With r²SCAN+rVV10, we obtain for a film of Y3Ge4 (001) on WS2 (0001) a shortest distance across of 2.87 Å and an interface dipole of -1.30 eV. With DFT (r2SCAN), we obtain for Ti10Ga3As3 (space group P-62m, no. 189) a mean Bader basin volume (Ti) of 12.2 Å³, a mean Bader basin volume (Ga) of 21.7 Å³ and a mean Bader basin volume (As) of 23.1 Å³. Calculations on Zr3TaSi4C8 (space group P1, no. 1) with DFT (PBEsol) yield a formation energy of -0.1 eV/atom. With r²SCAN with HSE06 band edges, we obtain for the V_{Zn} defect in La2ZnPdO6 (space group P2_1/c, no. 14) (in equilibrium with the phases into which the crystal would decompose) a formation energy with Fermi level at valence band top (charge +1) of 3.97 eV, a formation energy with Fermi level at valence band top (charge -1) of 4.47 eV and a formation energy with Fermi level at valence band top (charge -2) of 4.93 eV. With MACE-MPA-0 (machine-learned potential), we obtain for InAl2CNO (space group R-3m, no. 166) a formation energy of -0.9 eV/atom. With DFT (r2SCAN), we obtain for La5PtAu2 (space group Pbam, no. 55) a states at Fermi level with spin-orbit coupling of 1.15 per eV per atom. With r²SCAN+rVV10, we obtain for Ga2SnBi (space group P2_1/m, no. 11) a nearest neighbours (Ga–Ga) of 2.68 Å, a nearest neighbours (Ga–Sn) of 2.88 Å and a nearest neighbours (Ga–Bi) of 3.02 Å. With DFT (r2SCAN), we obtain for ZrNbTi2Ge2 (space group I4mm, no. 107) a volume of 17 Å³/atom.